With r2SCAN+rVV10, we obtain for U8NbMo2Tc [Pmmm, No. 47] a total magnetic moment of 0.00 μB per formula unit.